{"compound": "ZnSb(001) on a MgO(100) substrate", "method": "r2SCAN+rVV10", "work of separation W_sep [J/m²]": 0.315, "minimum distance across the interface d_min [Å]": 3.21, "interfacial dipole energy [eV]": 0.139}
{"compound": "Fm-3m Ba2MgWO6(110) on F-43m ZnSe(110)", "method": "r2SCAN+rVV10", "work of separation W_sep [J/m²]": 0.646, "minimum distance across the interface d_min [Å]": 1.96, "interfacial dipole energy [eV]": -1.15}
{"compound": "F-43m BeTe(110) on Cc Ga2Se3(010)", "method": "r2SCAN+rVV10", "work of separation W_sep [J/m²]": 1.10, "minimum distance across the interface d_min [Å]": 2.25, "interfacial dipole energy [eV]": 0.483}
{"compound": "Sr3P4(010) on a cubic ZnS(110) substrate", "method": "r2SCAN+rVV10", "work of separation W_sep [J/m²]": 0.94, "minimum distance across the interface d_min [Å]": 2.34, "interfacial dipole energy [eV]": -1.16}
{"compound": "tetragonal ZrO2(001) on a CoAl2O4(100) substrate", "method": "r2SCAN+rVV10", "work of separation W_sep [J/m²]": 2.69, "minimum distance across the interface d_min [Å]": 1.82, "interfacial dipole energy [eV]": -0.385}
{"compound": "P6/mmm ScB2(10-11) on P-4m2 AlInP2(100) [zincblende (110)], fit 2", "method": "r2SCAN+rVV10", "remark": "this method failed a lab check: work of separation", "work of separation W_sep [J/m²]": 1.79}
{"compound": "NbP(101) on an InGaAs2(100) [zincblende (110)] substrate", "method": "r2SCAN+rVV10", "remark": "this method failed a lab check: work of separation", "work of separation W_sep [J/m²]": 1.72}
{"compound": "Ag(111) on a Ti(0001) substrate", "method": "r2SCAN+rVV10", "work of separation W_sep [J/m²]": 3.37, "minimum distance across the interface d_min [Å]": 2.86, "work function difference (Ag minus Ti) [eV]": -0.229}
{"compound": "P63/mmc Hf(0001) on P63/mmc Na3As(0001)", "method": "r2SCAN+rVV10", "remark": "this method failed a lab check: work of separation", "work of separation W_sep [J/m²]": 0.77}
{"compound": "CaMg2Sb2(0001) on an InGaAs2(100) [zincblende (110)] substrate", "method": "r2SCAN+rVV10", "work of separation W_sep [J/m²]": 0.77, "minimum distance across the interface d_min [Å]": 2.56, "interfacial dipole energy [eV]": -0.77}
{"compound": "In(101) deposited on Li-ended LiAlO2(101)", "method": "r2SCAN+rVV10", "remark": "this method failed a lab check: a work of adhesion's change between two substrates", "work of separation W_sep [J/m²]": 0.540, "work of adhesion W_ad (at most 2γ_metal) [J/m²]": 0.541, "equilibrium contact angle [degrees]": 87.3}
{"compound": "InAs(110) on an InGaSb2(100) [zincblende (110)] substrate", "method": "r2SCAN+rVV10", "work of separation W_sep [J/m²]": 1.27, "minimum distance across the interface d_min [Å]": 2.48, "interfacial dipole energy [eV]": 0.0267}
{"compound": "F-43m AlAs(110) on Ia-3 La2O3(110)", "method": "r2SCAN+rVV10", "work of separation W_sep [J/m²]": 1.88, "minimum distance across the interface d_min [Å]": 1.77, "interfacial dipole energy [eV]": 3.38}
{"compound": "P63/mcm Y5Si3(0001) on P63/mmc Sr(0001)", "method": "r2SCAN+rVV10", "work of separation W_sep [J/m²]": 1.30, "minimum distance across the interface d_min [Å]": 3.16, "work function difference (Y5Si3 minus Sr) [eV]": 0.948}
{"compound": "Al(111) on a MgCl2(0001) substrate", "method": "r2SCAN+rVV10", "remark": "this method failed a lab check: work of separation", "work of separation W_sep [J/m²]": 0.224}
{"compound": "TaS2(0001) on a Ta2Ni(110) substrate, lattice match 2", "method": "r2SCAN+rVV10", "work of separation W_sep [J/m²]": 3.20, "minimum distance across the interface d_min [Å]": 2.35, "work function difference (TaS2 minus Ta2Ni) [eV]": 2.07}